DFT results

Compound  Symmetry  Theory  Remark  Result
ordered HgSe₀.₇₅S₀.₂₅  Pmn2₁  r²SCAN + spin-orbit coupling  The undoped crystal's own electrons and holes change the coefficient by 10 μV/K or more up to 10¹⁹ per cm³ at 300 K, up to 10²⁰ at 600 K and up to 10²⁰ at 900 K, and the second set's often at heavier doping and lower temperature too. Those values, of which some even have their sign reversed, hang on the gap, and on giving electrons and holes the same relaxation time. r2SCAN usually makes a gap too narrow. HSE06 gives these bands a gap of 0.01 eV  undoped Seebeck coefficient (a, 300 K) -76 μV/K; undoped Seebeck coefficient (a, 600 K) -65 μV/K; undoped Seebeck coefficient (a, 900 K) -59 μV/K; undoped Seebeck coefficient (b, 300 K) -82 μV/K; undoped Seebeck coefficient (b, 600 K) -68 μV/K; undoped Seebeck coefficient (b, 900 K) -60 μV/K
Ca1 Sn1 Sr1  Pnma  HSE06 + spin-orbit coupling  -  undoped Seebeck coefficient (c, 300 K) -512 μV/K; undoped Seebeck coefficient (c, 600 K) -451 μV/K; undoped Seebeck coefficient (c, 900 K) -413 μV/K
B2 S4 Sn1  Cccm  r²SCAN + spin-orbit coupling  -  undoped Seebeck coefficient (900 K) 308 μV/K
AuAsSe  Pca21  r²SCAN + spin-orbit coupling  The undoped crystal's own electrons and holes change the coefficient by 10 μV/K or more up to 10¹⁹ per cm³ at 600 K and up to 10¹⁹ at 900 K, and the second set's often at heavier doping and lower temperature too. Those values, of which some even have their sign reversed, hang on the gap, and on giving electrons and holes the same relaxation time. r2SCAN usually makes a gap too narrow. HSE06 gives these bands a gap of 0.71 eV  undoped Seebeck coefficient (c, 300 K) -372 μV/K; undoped Seebeck coefficient (c, 600 K) -202 μV/K; undoped Seebeck coefficient (c, 900 K) -136 μV/K
Cu2HgSiSeS3  Cm  HSE06 + spin-orbit coupling  -  undoped Seebeck coefficient (900 K) -464 μV/K
Cu2 Hg1 S1 Si1 Te3  Cm  HSE06 + spin-orbit coupling  -  undoped Seebeck coefficient (600 K) -195 μV/K; undoped Seebeck coefficient (900 K) -169 μV/K
erbium bismuthide  Fm3̄m  r²SCAN + spin-orbit coupling  The undoped crystal's own electrons and holes change the coefficient by 10 μV/K or more up to 10²¹ per cm³ at 300 K, up to 10²¹ at 600 K and up to 10²¹ at 900 K, and the second set's often at heavier doping and lower temperature too. Those values, of which some even have their sign reversed, hang on the overlap, and on giving electrons and holes the same relaxation time. r2SCAN can close a real gap. In the DFT code and without spin-orbit coupling, HSE06 gives these bands no gap  undoped Seebeck coefficient (300 K) -6 μV/K; undoped Seebeck coefficient (600 K) -12 μV/K; undoped Seebeck coefficient (900 K) -18 μV/K
Sn1 Te4 Zn2  P4̄2m  HSE06 + spin-orbit coupling  -  undoped Seebeck coefficient (300 K) -157 μV/K; undoped Seebeck coefficient (600 K) -130 μV/K; undoped Seebeck coefficient (900 K) -105 μV/K
niobium arsenide  I4₁md  HSE06 + spin-orbit coupling  -  undoped Seebeck coefficient (a, 300 K) -2 μV/K; undoped Seebeck coefficient (a, 600 K) 0 μV/K; undoped Seebeck coefficient (a, 900 K) -1 μV/K; undoped Seebeck coefficient (c, 300 K) 11 μV/K; undoped Seebeck coefficient (c, 600 K) -4 μV/K; undoped Seebeck coefficient (c, 900 K) -22 μV/K
Ba2 Cl1 P7  P2₁/m  r²SCAN + spin-orbit coupling  -  undoped Seebeck coefficient (900 K) 100 μV/K
Bi2Se2S  R-3m  r²SCAN + spin-orbit coupling  The undoped crystal's own electrons and holes change the coefficient by 10 μV/K or more up to 10¹⁸ per cm³ at 300 K, up to 10¹⁹ at 600 K and up to 10²⁰ at 900 K, and the second set's often at heavier doping and lower temperature too. Those values, of which some even have their sign reversed, hang on the gap, and on giving electrons and holes the same relaxation time. r2SCAN usually makes a gap too narrow. HSE06 gives these bands a gap of 0.13 eV  undoped Seebeck coefficient (300 K) -52 μV/K
Ba2 Bi2 Mg1  Ibam  HSE06 + spin-orbit coupling  -  undoped Seebeck coefficient (c, 300 K) 46 μV/K; undoped Seebeck coefficient (c, 600 K) 79 μV/K; undoped Seebeck coefficient (c, 900 K) 108 μV/K
bismuth disulfide  C2/m  HSE06 + spin-orbit coupling  -  undoped Seebeck coefficient (600 K) 129 μV/K; undoped Seebeck coefficient (900 K) 132 μV/K
Au3 O6 Sc1  P1̄  r²SCAN + spin-orbit coupling  The undoped crystal's own electrons and holes change the coefficient by 10 μV/K or more up to 10¹⁸ per cm³ at 900 K, and the second set's often at heavier doping and lower temperature too. Those values hang on the gap, and on giving electrons and holes the same relaxation time. r2SCAN usually makes a gap too narrow. HSE06 gives these bands a gap of 2.52 eV  undoped Seebeck coefficient (600 K) -131 μV/K; undoped Seebeck coefficient (900 K) -153 μV/K
N6 Sc5 Y1  C2/m  r²SCAN + spin-orbit coupling  The undoped crystal's own electrons and holes change the coefficient by 10 μV/K or more up to 10¹⁹ per cm³ at 600 K and up to 10²⁰ at 900 K, and the second set's often at heavier doping and lower temperature too. Those values, of which some even have their sign reversed, hang on the gap, and on giving electrons and holes the same relaxation time. r2SCAN usually makes a gap too narrow. HSE06 gives these bands a gap of 0.94 eV  undoped Seebeck coefficient (best conducting, 300 K) -293 μV/K; undoped Seebeck coefficient (best conducting, 600 K) -150 μV/K; undoped Seebeck coefficient (best conducting, 900 K) -107 μV/K; undoped Seebeck coefficient (second, 300 K) -287 μV/K; undoped Seebeck coefficient (second, 600 K) -146 μV/K; undoped Seebeck coefficient (second, 900 K) -102 μV/K
Ge1 Li1  I4₁/a  r²SCAN + spin-orbit coupling  The undoped crystal's own electrons and holes change the coefficient by 10 μV/K or more up to 10²⁰ per cm³ at 300 K, up to 10²⁰ at 600 K and up to 10²⁰ at 900 K, and the second set's often at heavier doping and lower temperature too. Those values, of which some even have their sign reversed, hang on the overlap, and on giving electrons and holes the same relaxation time. r2SCAN can close a real gap. HSE06 gives these bands no gap  undoped Seebeck coefficient (a, 300 K) -5 μV/K; undoped Seebeck coefficient (a, 600 K) -3 μV/K; undoped Seebeck coefficient (a, 900 K) 4 μV/K; undoped Seebeck coefficient (c, 300 K) 2 μV/K; undoped Seebeck coefficient (c, 600 K) -1 μV/K; undoped Seebeck coefficient (c, 900 K) -1 μV/K
Cs2 Te5  Cmcm  HSE06 + spin-orbit coupling  -  undoped Seebeck coefficient (600 K) -204 μV/K; undoped Seebeck coefficient (900 K) -225 μV/K
Ag1 Bi2 O6 Rh1  R3  HSE06 + spin-orbit coupling  -  undoped Seebeck coefficient (a, 600 K) -281 μV/K; undoped Seebeck coefficient (a, 900 K) -208 μV/K; undoped Seebeck coefficient (c, 600 K) -433 μV/K; undoped Seebeck coefficient (c, 900 K) -304 μV/K
Au2 Ba1 Te2  I4₁/amd  HSE06 + spin-orbit coupling  -  undoped Seebeck coefficient (900 K) -340 μV/K
MgHg2Te3  Cmc21  r²SCAN + spin-orbit coupling  The undoped crystal's own electrons and holes change the coefficient by 10 μV/K or more up to 10¹⁸ per cm³ at 600 K and up to 10¹⁹ at 900 K, and the second set's often at heavier doping and lower temperature too. Those values, of which some even have their sign reversed, hang on the gap, and on giving electrons and holes the same relaxation time. r2SCAN usually makes a gap too narrow. HSE06 gives these bands a gap of 0.83 eV  undoped Seebeck coefficient (a, 300 K) -657 μV/K; undoped Seebeck coefficient (a, 600 K) -346 μV/K; undoped Seebeck coefficient (a, 900 K) -230 μV/K; undoped Seebeck coefficient (b, 300 K) -650 μV/K; undoped Seebeck coefficient (b, 600 K) -345 μV/K; undoped Seebeck coefficient (b, 900 K) -229 μV/K
Au3 Rb3 Sb2  R3̄m  HSE06 + spin-orbit coupling  -  undoped Seebeck coefficient (900 K) -349 μV/K
In1 N1 O1 Zn1  Pmc2₁  r²SCAN + spin-orbit coupling  The undoped crystal's own electrons and holes change the coefficient by 10 μV/K or more up to 10¹⁸ per cm³ at 300 K, up to 10¹⁹ at 600 K and up to 10²⁰ at 900 K, and the second set's often at heavier doping and lower temperature too. Those values, of which some even have their sign reversed, hang on the gap, and on giving electrons and holes the same relaxation time. r2SCAN usually makes a gap too narrow. HSE06 gives these bands a gap of 1.10 eV  undoped Seebeck coefficient (300 K) -219 μV/K; undoped Seebeck coefficient (600 K) -114 μV/K; undoped Seebeck coefficient (900 K) -88 μV/K
zirconium pentatelluride  Cmcm  r²SCAN + spin-orbit coupling  The undoped crystal's own electrons and holes change the coefficient by 10 μV/K or more up to 10¹⁹ per cm³ at 300 K, up to 10²⁰ at 600 K and up to 10²⁰ at 900 K, and the second set's often at heavier doping and lower temperature too. Those values, of which some even have their sign reversed, hang on the gap, and on giving electrons and holes the same relaxation time. r2SCAN usually makes a gap too narrow. HSE06 gives these bands a gap of 0.07 eV  undoped Seebeck coefficient (300 K) -64 μV/K; undoped Seebeck coefficient (600 K) -53 μV/K
Ba1 Mg4 Si3  P4/mmm  r²SCAN + spin-orbit coupling  The undoped crystal's own electrons and holes change the coefficient by 10 μV/K or more up to 10²¹ per cm³ at 300 K, up to 10²¹ at 600 K and up to 10²¹ at 900 K, and the second set's often at heavier doping and lower temperature too. Those values hang on the overlap, and on giving electrons and holes the same relaxation time. r2SCAN can close a real gap. HSE06 gives these bands no gap  undoped Seebeck coefficient (300 K) 24 μV/K; undoped Seebeck coefficient (600 K) 41 μV/K; undoped Seebeck coefficient (900 K) 42 μV/K